## SrMg4Pd2 [P42/mnm], neutral Mg-on-Pd antisite, 28-atom cell, from the pure elements
r2SCAN+SOC results
remark: doubtful: it includes the strain energy of another functional's geometry
formation energy: 1.94 eV